Simulation summary

[r²SCAN+rVV10] LiBa2Ag3Sb4 in P-4m2: unit cell volume (Z = 1) = 267.1 Å³
[r²SCAN+rVV10] Na3WBr6 in R-3: unit cell volume (hexagonal axes) = 838.8 Å³, number of atoms in the cell = 30, volume per atom = 27.96 Å³
[DFT-PBE] AuAsP2S7 in C2 (remark: doubtful: it relaxed to a cell whose proportions differ from the given one's by over 8%): unit cell volume = 602.5 Å³, number of formula units Z = 2
[rVV10] HfGeTi2Se8 in Pmm2: unit cell volume (Z = 1) = 303.0 Å³
[GFN1-xTB (tight binding)] 4H-Ge in P63/mmc: unit cell volume (8 atoms) = 194.8 Å³
[DFT (r2SCAN)] antiperovskite Co3InN (remark: doubtful): unit cell volume (Z = 1) = 55.79 Å³, volume per atom = 11.16 Å³
[MS1] CoNi2Zn in P4/mmm: unit cell volume = 44.25 Å³, number of formula units Z = 1
[MS2] Rb2CuCl4 in Cmce: unit cell volume = 801.6 Å³, number of atoms in the cell = 28
[r²SCAN+rVV10] Nd2GeS in I41/amd: unit cell volume = 414.2 Å³, number of atoms in the cell = 16, volume per atom = 25.89 Å³
[r²SCAN+D3(BJ)] P in R-3m: unit cell volume (hexagonal axes, 24 atoms) = 615.3 Å³
[DFT-PBEsol] Sn2GeSe4 in C2/m: unit cell volume = 354.6 Å³, number of atoms in the cell = 14
[r²SCAN+rVV10] K2PdSb2 in Cmcm: unit cell volume (20 atoms) = 640.4 Å³
[PET-OMat-S (machine-learned potential)] TiTaC2 in P4/mmm: unit cell volume = 42.99 Å³, number of atoms in the cell = 4, volume per atom = 10.75 Å³
[DFT-PBEsol] rock-salt GeSe in Fm-3m: unit cell volume = 171.4 Å³, number of atoms in the cell = 8
[DFT-PBEsol] SrAgCuGe2 in I-4m2: unit cell volume = 194.8 Å³, number of formula units Z = 2
[DFT-PBEsol] HgMgSe2 in R3m: unit cell volume (hexagonal axes) = 330.5 Å³, number of atoms in the cell = 12
[DFT-PBEsol] Ba2La2O5 in P4/mmm: unit cell volume = 179.9 Å³, number of atoms in the cell = 9
[DFT-PBEsol] Ga5AlSb3As3 in P3m1: unit cell volume = 309.4 Å³, number of atoms in the cell = 12, volume per atom = 25.78 Å³
[revPBE] Ga3AsSb2 in I-4m2: unit cell volume (Z = 2) = 349.6 Å³, volume per atom = 29.13 Å³
[hybrid DFT (HSE06)] CsKCa2P2 in P4mm: unit cell volume = 200.3 Å³, number of formula units Z = 1
[rigid-ion Morse (force field)] post-perovskite CaSnO3: unit cell volume (20 atoms) = 243.2 Å³
[DFT (r2SCAN)] Dy10TiSi9O34 in Cm: unit cell volume = 1439 Å³, number of formula units Z = 2
[DFT (r2SCAN)] Y2Al2C3 in R-3m: unit cell volume (hexagonal axes) = 292.9 Å³, number of atoms in the cell = 21
[DFT-PBEsol] Ni8Si in I4/mmm: unit cell volume = 186.3 Å³, number of formula units Z = 2, volume per atom = 10.35 Å³